Calculated properties

We ran DFT (r2SCAN) on Na5Li4NS3 (space group P-43m) and found that its density is 1.89 g/cm³, its energy above competing phases is 140 meV/atom and its cohesive energy is 2.86 eV/atom.
We ran PBEsol+DMFT at 600 K with a fixed double counting on rhombohedral CoPd$_2$Te$_2$ (space group R$\bar{3}$m, #166) (double counting: fixed, kelvin: 600) and found that its magnetic ions' share of the states at the poorer edge of the gap by DMFT, taken as 0 if there is no gap or a wide band sets it is 0.0 %.
When rhombohedral NiTcO$_3$ (space group R$\bar{3}$, #148) is calculated with r2SCAN+U fit to orders, the mean-field Néel temperature by the fit to orders is 928 K.
We ran RPBE on the (112) surface of LaRhCuSn2 (space group P4/nmm) and found that its adsorption energy of H by RPBE is -0.44 eV.